DFT results

trigonal Ge$_{2}$Sb$_{2}$Te$_{5}$(0001)/hexagonal MnTe(0001) interface; r²SCAN+rVV10; work of separation: 0.21 J/m²; shortest distance across: 4.04 Å; interface dipole: -0.28 eV
amorphous La2Hf2O7, Ru on Hf's site, mean over sites; HSE06 hybrid DFT (remark: this method missed its lab check; a learned potential made the glass; often inside a band); vertical level above valence band (charge +1 to +2): -0.16 eV; vertical level below conduction band (charge +1 to +2): 5.52 eV